| crystal | space group | functional | incompressibility [GPa] |
|---|---|---|---|
| rhombohedral TiGeO$_{3}$ | #160 | r2SCAN+rVV10 | 128 |